We ran r²SCAN+rVV10 on C12H8Cl2N2Pb (C2/c) and found that its Pb 6p electron count per atom (filled states) is 1.1, its lead 6p band centre (filled states only, valence band top at zero) is -2.26 eV, its C 2p electron count per atom (filled states) is 2.8, its carbon 2p band centre (filled states only, valence band top at zero) is -5.09 eV, its Cl 3p electron count per atom (filled states) is 5.6 and its chlorine 3p band centre (filled states only, valence band top at zero) is -1.36 eV. We ran r²SCAN+rVV10 on C28H32B2N8O2S4U (P-1) and found that its N 2p electron count per atom (filled states) is 3.3, its nitrogen 2p band centre (filled states only, valence band top at zero) is -6.07 eV, its H 1s electron count per atom (filled states) is 0.7, its hydrogen 1s band centre (filled states only, valence band top at zero) is -5.92 eV, its U 6d electron count per atom (filled states) is 2.0 and its uranium 6d band centre (filled states only, valence band top at zero) is -3.68 eV. We ran r²SCAN+rVV10 on Cl3AsF6 (P2_1/c) and found that its F 2p electron count per atom (filled states) is 5.5 and its fluorine 2p band centre (filled states only, valence band top at zero) is -2.98 eV. When PtAc3O6 (P2/m) is calculated with r2SCAN, the O 2p electron count per atom (filled states) is 4.7 and the oxygen 2p band centre (filled states only, valence band top at zero) is -2.43 eV. We ran r²SCAN+U on Ca2CeMoO6 (P21/c) and found that its O 2p electron count per atom (filled states) is 5.0 and its oxygen 2p band centre (filled states only, valence band top at zero) is -3.51 eV. We ran r2SCAN on Al3NbTi3 (P6_3/m) and found that its Ti 3d electron count per atom (filled states) is 2.9, its mean energy of the filled titanium 3d states measured from the Fermi level is -1.51 eV, its Nb 4d electron count per atom (filled states) is 4.6, its mean energy of the filled niobium 4d states measured from the Fermi level is -2.01 eV, its Al 3p electron count per atom (filled states) is 2.3 and its mean energy of the filled aluminum 3p states measured from the Fermi level is -3.14 eV. When Pt2YCa (P4/mmm) is calculated with r2SCAN, the Y 4d electron count per atom (filled states) is 2.1, the mean energy of the filled yttrium 4d states measured from the Fermi level is -3.20 eV, the Pt 5d electron count per atom (filled states) is 9.2 and the mean energy of the filled platinum 5d states measured from the Fermi level is -3.19 eV. When RhRu5 (Cm) is calculated with r2SCAN, the Ru 4d electron count per atom (filled states) is 7.1, the mean energy of the filled ruthenium 4d states measured from the Fermi level is -3.30 eV, the Rh 4d electron count per atom (filled states) is 8.1 and the mean energy of the filled rhodium 4d states measured from the Fermi level is -3.54 eV. When In2Au3Pd2 (C2/m) is calculated with r2SCAN, the Pd 4d electron count per atom (filled states) is 9.4, the mean energy of the filled palladium 4d states measured from the Fermi level is -2.76 eV, the Au 5d electron count per atom (filled states) is 9.7, the mean energy of the filled gold 5d states measured from the Fermi level is -4.70 eV, the In 5s electron count per atom (filled states) is 1.2 and the mean energy of the filled indium 5s states measured from the Fermi level is -6.20 eV. We ran r2SCAN on ZnPd8Mg2 (P4/mmm) and found that its Pd 4d electron count per atom (filled states) is 9.5, its mean energy of the filled palladium 4d states measured from the Fermi level is -2.48 eV, its Zn 3d electron count per atom (filled states) is 10 and its mean energy of the filled zinc 3d states measured from the Fermi level is -7.02 eV. We ran r²SCAN+U on ZnCoSnF6 (P312) and found that its Sn 5p electron count per atom (filled states) is 0.6, its tin 5p band centre (filled states only, valence band top at zero) is -4.96 eV, its F 2p electron count per atom (filled states) is 5.7 and its fluorine 2p band centre (filled states only, valence band top at zero) is -4.45 eV. We ran r2SCAN on Pd4ZrSc5 (P4/mmm) and found that its Sc 3d electron count per atom (filled states) is 1.7, its mean energy of the filled scandium 3d states measured from the Fermi level is -2.09 eV, its Zr 4d electron count per atom (filled states) is 3.3, its mean energy of the filled zirconium 4d states measured from the Fermi level is -1.00 eV, its Pd 4d electron count per atom (filled states) is 9.3 and its mean energy of the filled palladium 4d states measured from the Fermi level is -3.70 eV. When La2Li2O2TeSe (P4mm) is calculated with r2SCAN, the Te 5s electron count per atom (filled states) is 1.7, the tellurium 5s band centre (filled states only, valence band top at zero) is -9.90 eV, the Te 5p electron count per atom (filled states) is 5.0, the tellurium 5p band centre (filled states only, valence band top at zero) is -1.39 eV, the Se 4p electron count per atom (filled states) is 5.1 and the selenium 4p band centre (filled states only, valence band top at zero) is -1.77 eV. When BiPoCl (P3m1) is calculated with r²SCAN+rVV10, the Bi 6s electron count per atom (filled states) is 2.0, the bismuth 6s band centre (filled states only, valence band top at zero) is -10.17 eV, the Bi 6p electron count per atom (filled states) is 2.5, the Po 6p electron count per atom (filled states) is 4.1, the polonium 6p band centre (filled states only, valence band top at zero) is -1.77 eV and the Cl 3p electron count per atom (filled states) is 5.5. We ran r²SCAN+U on RbFeS2O8 (C2/m) and found that its Rb 4p electron count per atom (filled states) is 6.0, its rubidium 4p band centre (filled states only, valence band top at zero) is -7.88 eV, its Fe 3d electron count per atom (filled states) is 5.6, its iron 3d band centre (filled states only, valence band top at zero) is -5.89 eV, its S 3p electron count per atom (filled states) is 1.2 and its sulfur 3p band centre (filled states only, valence band top at zero) is -6.09 eV. When Ni4ZrY (F-43m) is calculated with r2SCAN, the Y 4d electron count per atom (filled states) is 2.4, the mean energy of the filled yttrium 4d states measured from the Fermi level is -2.80 eV, the Zr 4d electron count per atom (filled states) is 3.1, the mean energy of the filled zirconium 4d states measured from the Fermi level is -2.60 eV, the Ni 3d electron count per atom (filled states) is 8.8 and the mean energy of the filled nickel 3d states measured from the Fermi level is -2.17 eV.